First-principles data

compound  space group  system  theory  phonon-limited resistivity at 300 K in r2SCAN, with any correction for spin-orbit coupling [μΩ cm]  mean free path of electrons at 300 K in r2SCAN, with any correction for spin-orbit coupling [nm]
orthorhombic TiRh2  Cmmm, orthorhombic  spin-orbit: if heavy  phonons alone in r²SCAN, at 300 K  20.00  5.7